Ga4B3P7 (space group Imm2)
functional: PBEsol
unit cell volume (28 atoms): 447.7 Å³
volume per atom: 15.99 Å³